Computed values

When HfNbSi (space group P4/nmm) is calculated with r2SCAN, the bulk modulus is 166 GPa.
We ran HSE06 on Sr6Si2NH (space group P21/c, monoclinic) and found that its calculated E_gap is 1.27 eV.
We ran r2SCAN shifted to the HSE06 gap + spin-orbit coupling on Tl3Bi(AsO4)2 (space group P-3m1, trigonal) and found that its n(E ⊥ c) at 589 nm is 2.22 and its RI at 589 nm (along c) is 2.29.
We ran r2SCAN with HSE06 band edges on a vacancy on the zinc sublattice in indium gallium zinc oxide (space group R3m, rhombohedral) (remark: further charges may be stable) and found that its unpaired electron count at charge +3 is 1, its unpaired electron count at charge +2 is 0.00, its unpaired electron count at charge 0 is 2, its unpaired electron count at charge -1 is 1 and its unpaired electron count at charge -2 is 0.00.
We ran r2SCAN+rVV10 on Sr4BiSbO (space group Cmcm) and found that its distance to the convex hull is 1 meV/atom, its cohesive energy is 4.07 eV/atom, its ρ is 5.39 g/cm3 and its heat of formation with spin-orbit effects included is -1.781 eV/atom.
We ran r2SCAN on BaRh3Ga2 (space group P6/mmm, hexagonal) and found that its shear modulus μ is 62 GPa and its Young's modulus is 159 GPa.
We ran r2SCAN+U on Sr2La2CoW2O12 (space group R-3m, rhombohedral) and found that its mh* (ab plane) is 2.4 m0.
We ran r2SCAN on Ca6Si2O (space group Fm-3m, cubic) and found that its Si 3p orbital occupancy per atom is 4.4, its occupied Si 3p band center relative to the valence band maximum is -1.31 eV, its O 2p orbital occupancy per atom is 5.4 and its occupied O 2p band center relative to the valence band maximum is -5.20 eV.
We ran r2SCAN+U+rVV10 on Tl2VBr5 (space group Cmcm) and found that its max. atomic-sphere spin moment ms is 1.86 μB and its energy of the lowest competing magnetic order relative to the lowest altermagnetic order is -1.3 meV per magnetic atom.
We ran r2SCAN on Ta4Si (space group P21/m, monoclinic) and found that its V/N is 17.0 Å^3/atom.
We ran WC on ordered TaW0.5Mo0.5N2 (space group P3m1, trigonal) and found that its calculated E_gap is 0.00 eV.
When La3Au5Si2 (space group P4/mmm, tetragonal) is calculated with r2SCAN, the V/N is 23.7 Å^3/atom.
We ran r2SCAN on Na3Sc2USe6 (space group C2/m, monoclinic) and found that its formation energy is -1.75 eV/atom.
We ran r2SCAN on ordered Mg0.5Hg0.5S (space group Pmc21, orthorhombic) (T/K = 300) and found that its 50% thermal conductivity accumulation frequency is 57 cm^-1 and its 90% thermal conductivity accumulation frequency is 172 cm^-1.
We ran r2SCAN on LaAmS3 (space group Pnma, orthorhombic) and found that its size of the spin moment per americium atom with spin-orbit interaction included is 5.66 μB and its total spin mag. moment incl. SO coupling is 5.84 μB per formula unit.
We ran HSE06 on Na2BeB2O5 (space group C2/c, monoclinic) and found that its calculated direct band gap is 7.01 eV.